Simulation summary

MgTi<sub>2</sub>O<sub>4</sub> (Cmcm), +1.5% equibiaxial strain in (001)
functional: PBEsol+DMFT
electronic specific heat coefficient: 9.800 mJ/(mol K²)

BaAgIn<sub>6</sub> (P4/mmm)
functional: DFT (r2SCAN)
hull distance: 0.0 meV atom⁻¹
cohesive energy E<sub>c</sub>: 2.76 eV atom⁻¹
DOS(E<sub>F</sub>): 0.26 per eV per atom
unrenormalised electronic heat capacity coefficient: 4.96 mJ/(mol K²)
ρ: 6.98 g/cm3

MnMoF6 (P-1)
functional: r2SCAN+U
constant-volume heat capacity at 50 K: 39.2 J/(mol K)
constant-volume heat capacity at 100 K: 89.6 J/(mol K)
constant-volume heat capacity at 200 K: 143.2 J/(mol K)
constant-volume heat capacity at 298 K: 168.0 J/(mol K)
constant-volume heat capacity at 600 K: 190.4 J/(mol K)
constant-volume heat capacity at 1000 K: 196.0 J/(mol K)

La<sub>3</sub>Ni<sub>3</sub>Ga<sub>2</sub> (Cmcm)
functional: DFT (r2SCAN)
hull distance: 62 meV atom⁻¹
cohesive energy E<sub>c</sub>: 4.39 eV atom⁻¹
DOS(E<sub>F</sub>): 0.74 per eV per atom
unrenormalised electronic heat capacity coefficient: 14.00 mJ/(mol K²)
ρ: 7.36 g/cm3

Ba<sub>3</sub>MoN<sub>4</sub> (Pbca)
functional: r2SCAN, harmonic
r2SCAN ratio of the top to the bottom of the first phonon gap (1 if gapless): 1.4
DFT-r2SCAN zero point energy: 52.1 meV atom⁻¹
vibrational contribution to the entropy at 298 K using the r²SCAN functional: 232.8 J/(mol K)

HfSc<sub>3</sub>Co<sub>2</sub> (Fmm2)
functional: PBEsol+DMFT
electronic specific heat coefficient: 21.384 mJ/(mol K²)

Ti<sub>2</sub>CN<sub>4</sub> (Pnma)
functional: PET-MAD, harmonic, on a structure that the potential relaxed and DFT didn't
upper-to-lower edge frequency ratio of the lowest phonon band gap (machine-learning potential, 1 if no gap): 1.28
MLIP zero-point energy E<sub>ZPE</sub>: 99.4 meV atom⁻¹
S<sub>vib</sub> (298 K, MLIP): 88.9 J/(mol K)

La2GaP (Cmcm)
functional: r2SCAN+rVV10
hull distance: 15 meV atom⁻¹
cohesive energy E<sub>c</sub>: 5.00 eV atom⁻¹
DOS(E<sub>F</sub>): 0.57 per eV per atom
unrenormalised electronic heat capacity coefficient: 5.40 mJ/(mol K²)
ρ: 5.55 g/cm3

Ca<sub>2</sub>NiAu (Amm2)
functional: DFT (r2SCAN)
hull distance: 74 meV atom⁻¹
cohesive energy E<sub>c</sub>: 3.50 eV atom⁻¹
DOS(E<sub>F</sub>): 0.39 per eV per atom
unrenormalised electronic heat capacity coefficient: 3.64 mJ/(mol K²)
ρ: 5.93 g/cm3
formation energy with SOC: -0.449 eV atom⁻¹

L12 FeNi3 (Pm-3m)
functional: DFT (r2SCAN)
heat capacity per unit mass at 300 K: 0.407 kJ/(kg K)
C<sub>el</sub>: 1.6 J/(mol K)

ZrV<sub>2</sub>C<sub>2</sub> (Immm)
functional: PBEsol+DMFT
electronic specific heat coefficient: 4.785 mJ/(mol K²)

InSbTe2 (P21/m)
functional: r2SCAN+rVV10
hull distance: 108 meV atom⁻¹
cohesive energy E<sub>c</sub>: 2.79 eV atom⁻¹
DOS(E<sub>F</sub>): 0.14 per eV per atom
unrenormalised electronic heat capacity coefficient: 1.28 mJ/(mol K²)
ρ: 6.52 g/cm3
formation energy with SOC: -0.177 eV atom⁻¹

LiLaZn<sub>2</sub>Ge<sub>2</sub> (P-3m1)
functional: DFT (r2SCAN)
hull distance: 0.0 meV atom⁻¹
cohesive energy E<sub>c</sub>: 3.30 eV atom⁻¹
DOS(E<sub>F</sub>): 0.10 per eV per atom
unrenormalised electronic heat capacity coefficient: 1.44 mJ/(mol K²)
ρ: 6.14 g/cm3

LaCo<sub>4</sub>Zn<sub>8</sub> (I4/mmm)
functional: DFT (r2SCAN)
hull distance: 65 meV atom⁻¹
cohesive energy E<sub>c</sub>: 2.81 eV atom⁻¹
DOS(E<sub>F</sub>): 0.48 per eV per atom
unrenormalised electronic heat capacity coefficient: 14.8 mJ/(mol K²)
ρ: 7.90 g/cm3

Y<sub>4</sub>ZnC<sub>2</sub>Bi (P-6m2)
functional: DFT (r2SCAN)
hull distance: 91 meV atom⁻¹
cohesive energy E<sub>c</sub>: 4.96 eV atom⁻¹
DOS(E<sub>F</sub>): 0.27 per eV per atom
unrenormalised electronic heat capacity coefficient: 5.12 mJ/(mol K²)
ρ: 6.18 g/cm3
formation energy with SOC: -0.523 eV atom⁻¹

MgPd14Al (P4/mmm)
functional: DFT (r2SCAN)
hull distance: 16 meV atom⁻¹
cohesive energy E<sub>c</sub>: 4.21 eV atom⁻¹
DOS(E<sub>F</sub>): 1.11 per eV per atom
unrenormalised electronic heat capacity coefficient: 42.1 mJ/(mol K²)
ρ: 10.77 g/cm3

Sc<sub>5</sub>Ni<sub>2</sub> (Ibam)
functional: DFT (r2SCAN)
hull distance: 36 meV atom⁻¹
cohesive energy E<sub>c</sub>: 4.46 eV atom⁻¹
DOS(E<sub>F</sub>): 0.89 per eV per atom
unrenormalised electronic heat capacity coefficient: 14.77 mJ/(mol K²)
ρ: 4.20 g/cm3

Sc<sub>3</sub>PdAl<sub>12</sub> (P4/mmm)
functional: DFT (r2SCAN)
hull distance: 50 meV atom⁻¹
cohesive energy E<sub>c</sub>: 4.15 eV atom⁻¹
DOS(E<sub>F</sub>): 0.28 per eV per atom
unrenormalised electronic heat capacity coefficient: 10.4 mJ/(mol K²)
ρ: 3.54 g/cm3

KMnAs (P4/nmm)
functional: r2SCAN+rVV10
constant-volume heat capacity at 50 K: 24.3 J/(mol K)
constant-volume heat capacity at 100 K: 52.2 J/(mol K)
constant-volume heat capacity at 200 K: 67.8 J/(mol K)
constant-volume heat capacity at 298 K: 71.7 J/(mol K)
constant-volume heat capacity at 600 K: 74.1 J/(mol K)
constant-volume heat capacity at 1000 K: 74.4 J/(mol K)

ScW<sub>2</sub>Tc<sub>3</sub> (P4/mmm)
functional: DFT (r2SCAN)
hull distance: 0.0 meV atom⁻¹
cohesive energy E<sub>c</sub>: 6.66 eV atom⁻¹
DOS(E<sub>F</sub>): 0.31 per eV per atom
unrenormalised electronic heat capacity coefficient: 4.38 mJ/(mol K²)
ρ: 12.44 g/cm3
formation energy with SOC: -0.195 eV atom⁻¹

V<sub>6</sub>CN<sub>2</sub> (P312), cell parameters taken from Ta<sub>6</sub>CN<sub>2</sub>
functional: PBEsol+DMFT
electronic specific heat coefficient: 21.672 mJ/(mol K²)

SrPd4O8 (R-3m), on the lattice of SrNi4O8
functional: PBEsol+DMFT
electronic specific heat coefficient: 36.09 mJ/(mol K²)

MnPd<sub>6</sub>In (I4mm)
functional: DFT (r2SCAN)
hull distance: 11 meV atom⁻¹
cohesive energy E<sub>c</sub>: 4.20 eV atom⁻¹
DOS(E<sub>F</sub>): 0.66 per eV per atom
unrenormalised electronic heat capacity coefficient: 12.48 mJ/(mol K²)
ρ: 10.87 g/cm3

Hf<sub>2</sub>Cu<sub>5</sub>Zn<sub>5</sub> (Pmmm)
functional: DFT (r2SCAN)
hull distance: 28 meV atom⁻¹
cohesive energy E<sub>c</sub>: 3.47 eV atom⁻¹
DOS(E<sub>F</sub>): 0.30 per eV per atom
unrenormalised electronic heat capacity coefficient: 8.4 mJ/(mol K²)
ρ: 9.80 g/cm3
formation energy with SOC: -0.169 eV atom⁻¹

SrAu<sub>4</sub>Al (Cmcm)
functional: DFT (r2SCAN)
hull distance: 93 meV atom⁻¹
cohesive energy E<sub>c</sub>: 3.68 eV atom⁻¹
DOS(E<sub>F</sub>): 0.29 per eV per atom
unrenormalised electronic heat capacity coefficient: 4.14 mJ/(mol K²)
ρ: 12.15 g/cm3
formation energy with SOC: -0.500 eV atom⁻¹

hexagonal InGaO3 (P63/mmc)
functional: DFT (r2SCAN)
S<sub>vib</sub>(50 K): 5.0 J/(mol K)
S<sub>vib</sub>(100 K): 21.0 J/(mol K)
S<sub>vib</sub>(200 K): 59.0 J/(mol K)
S<sub>vib</sub>(298 K): 93.0 J/(mol K)
S<sub>vib</sub>(600 K): 168.5 J/(mol K)
S<sub>vib</sub>(1000 K): 229.0 J/(mol K)

Zr<sub>6</sub>WRh<sub>5</sub> (Immm)
functional: DFT (r2SCAN)
hull distance: 69 meV atom⁻¹
cohesive energy E<sub>c</sub>: 6.45 eV atom⁻¹
DOS(E<sub>F</sub>): 0.72 per eV per atom
unrenormalised electronic heat capacity coefficient: 20.4 mJ/(mol K²)
ρ: 9.69 g/cm3
formation energy with SOC: -0.669 eV atom⁻¹

MgRh<sub>4</sub>Al<sub>3</sub> (Cmmm)
functional: PBEsol+DMFT
electronic specific heat coefficient: 3.392 mJ/(mol K²)

β1-ThK2F6
functional: DFT (r2SCAN)
S<sub>vib</sub>(50 K): 24.3 J/(mol K)
S<sub>vib</sub>(100 K): 79.2 J/(mol K)
S<sub>vib</sub>(200 K): 182.7 J/(mol K)
S<sub>vib</sub>(298 K): 259.2 J/(mol K)
S<sub>vib</sub>(600 K): 407.7 J/(mol K)
S<sub>vib</sub>(1000 K): 520.2 J/(mol K)

Ni<sub>2</sub>GaAl (P4/mmm)
functional: PBEsol+DMFT
electronic specific heat coefficient: 4.116 mJ/(mol K²)

Ba2UVS6 (Fm-3m)
functional: DFT (r2SCAN)
hull distance: 17 meV atom⁻¹
cohesive energy E<sub>c</sub>: 5.09 eV atom⁻¹
DOS(E<sub>F</sub>): 0.32 per eV per atom
unrenormalised electronic heat capacity coefficient: 7.5 mJ/(mol K²)
ρ: 5.12 g/cm3
formation energy with SOC: -1.891 eV atom⁻¹

MnV<sub>2</sub>Se<sub>2</sub>S<sub>2</sub> (C2/m)
functional: DFT (r2SCAN)
S<sub>vib</sub>(50 K): 14.0 J/(mol K)
S<sub>vib</sub>(100 K): 58.8 J/(mol K)
S<sub>vib</sub>(200 K): 144.2 J/(mol K)
S<sub>vib</sub>(298 K): 205.8 J/(mol K)
S<sub>vib</sub>(600 K): 322.7 J/(mol K)
S<sub>vib</sub>(1000 K): 410.2 J/(mol K)